First-principles data

| crystal | functional | result |
|---|---|---|
| P4/nmm WO3(001) on P4/nmm SrTiN2(001) | r2SCAN+rVV10 | shortest distance across the interface 2.46 angstrom |
| Sb2Te (0001) on top of La2O2Te (102) | r2SCAN+rVV10 | shortest distance across the interface 3.51 angstrom; dipole potential step across the interface 0.95 eV |
| TaB (010) on top of LiAlSi (110) | r2SCAN+rVV10 | shortest distance across the interface 2.26 angstrom; dipole potential step across the interface 0.0226 eV |
| P63/mmc C(0001) on P-1 In4Sn3O12(001) | r2SCAN+rVV10 | shortest distance across the interface 2.83 angstrom; dipole potential step across the interface -1.11 eV |
| Sr2TiO4 (001) on top of ZnAl2O4 (100) | r2SCAN+rVV10 | shortest distance across the interface 1.72 angstrom; dipole potential step across the interface -1.81 eV |
| trigonal GeO2 (10-11) on top of Li3NbO4 (110) | r2SCAN+rVV10 | shortest distance across the interface 1.75 angstrom |
| Ho (10-10) on top of orthorhombic perovskite BaTiO3 (100) | r2SCAN+rVV10 | shortest distance across the interface 2.29 angstrom; dipole potential step across the interface -0.60 eV |
| Cu6Sn5 (001) on top of Cu3VS4 (110) | r2SCAN+rVV10 | shortest distance across the interface 2.25 angstrom |
| MoB2 (10-14) on top of Ba2Bi2O5 (100) | r2SCAN+rVV10 | shortest distance across the interface 1.41 angstrom; dipole potential step across the interface 1.42 eV |
| ErAs (100) on top of CaSe (100), coincidence cell 2 | r2SCAN+rVV10 | shortest distance across the interface 3.09 angstrom; dipole potential step across the interface 0.462 eV |
| Rh2P (110) on top of Ag2SiO3 (001) | r2SCAN+rVV10 | shortest distance across the interface 2.06 angstrom; dipole potential step across the interface -0.31 eV |
| YMg (100) on top of ScF3 (100) | r2SCAN+rVV10 | shortest distance across the interface 2.29 angstrom; dipole potential step across the interface -1.05 eV |
| Ag (110) on top of BeTe (110) | r2SCAN+rVV10 | shortest distance across the interface 2.45 angstrom; dipole potential step across the interface -0.230 eV |
| Pt (110) on top of CaWO4 (112), coincidence cell 3 | r2SCAN+rVV10 | shortest distance across the interface 2.03 angstrom; dipole potential step across the interface 0.720 eV |
| VIr3 (100) on top of CaO2 (001) | r2SCAN+rVV10 | shortest distance across the interface 1.71 angstrom; dipole potential step across the interface 0.13 eV |
| ZrMo2 (110) on top of SnTe (110) | r2SCAN+rVV10 | shortest distance across the interface 2.72 angstrom; dipole potential step across the interface -0.80 eV |
| ZrTe2 (0001) on top of hexagonal BN (0001) | r2SCAN+rVV10 | shortest distance across the interface 3.64 angstrom; dipole potential step across the interface 0.235 eV |
| LaMg (100) on top of CoAsS (010) | r2SCAN+rVV10 | shortest distance across the interface 2.70 angstrom; dipole potential step across the interface -2.55 eV |
| Pd3S (110) on top of ZrMo2O8 (001) | r2SCAN+rVV10 | shortest distance across the interface 2.04 angstrom; dipole potential step across the interface -0.51 eV |
| BaTe2 (112) on top of SiO2 (100) [P4_12_12] | r2SCAN+rVV10 | shortest distance across the interface 2.51 angstrom |
| P4/mmm CoPt(001) on Pnma SrCO3(100) | r2SCAN+rVV10 | shortest distance across the interface 2.08 angstrom; dipole potential step across the interface 1.38 eV |
| V3Ge (110) on top of BaO (100) | r2SCAN+rVV10 | shortest distance across the interface 1.88 angstrom; dipole potential step across the interface 2.84 eV |
| Fm-3m HfB12(110) on P-4m2 AlInAs2(100) [zincblende (110)] | r2SCAN+rVV10 | shortest distance across the interface 2.06 angstrom; dipole potential step across the interface 0.19 eV |
| NbSi2 (0001) on top of trigonal GeO2 (10-10) | r2SCAN+rVV10 | shortest distance across the interface 1.70 angstrom |